DFT results

At the r²SCAN level, the 121Sb Mössbauer spectrum of La2Rh4SnSb3 (P-4m2) shows an average Mössbauer isomer shift (IS) referenced to InSb of 2.05 mm/s.
At the r2SCAN+rVV10 level, the Mössbauer hyperfine parameters of 121Sb in Ir1 Sb2 Sr1 (Cmcm) shows an average Mössbauer isomer shift (IS) referenced to InSb of 0.67 mm/s.
At the r²SCAN level, the Mössbauer hyperfine parameters of 121Sb in Ag1 Ca2 Ni3 Sb4 (P-4m2) shows an average Mössbauer isomer shift (IS) referenced to InSb of 0.79 mm/s.
At the r2SCAN+rVV10 level, the 121Sb Mössbauer spectrum of Y5Sb4Te (I4/mmm) shows an average Mössbauer isomer shift (IS) referenced to InSb of 1.56 mm/s.